Computed values

crystal & symmetry & functional & result \\
\hline
BaLaNi2Sb2 & P-3m1 & DFT-r2SCAN & volume of the unit cell (Z = 1) 155.8 Å³ \\
SnVO$_2$ & R$\bar{3}$m & DFT-r2SCAN & volume of the unit cell (hexagonal axes) 162.4 Å³; number of formula units Z 3 \\
CuMg$_{30}$AlO$_{32}$ & P4/mmm & DFT-HSE06 & volume of the unit cell 592.6 Å³; number of atoms in the cell 64 \\
Na (sodium) & Im$\bar{3}$m & DFT (LDA) & volume of the unit cell 66.66 Å³; number of atoms in the cell 2 \\
ordered Hf$_{0.5}$Ti$_{0.5}$Si$_{0.5}$Ge$_{0.5}$ & Pm & PET-OMAD-S (machine-learned potential) & volume of the unit cell 129.4 Å³; number of atoms in the cell 8 \\
InGa$_3$Sn$_3$ & P6$_3$/m & DFT-r2SCAN & volume of the unit cell 329.7 Å³; number of formula units Z 2; volume per atom 23.55 Å³ \\
Fe4PtNi3 & C2/m & PET-OMat-S (machine-learned potential) & volume of the unit cell 191.0 Å³; number of atoms in the cell 16; volume per atom 11.94 Å³ \\
CaNiSnO$_4$ & Pnma & PBE+U & volume of the unit cell (28 atoms) 377.4 Å³ \\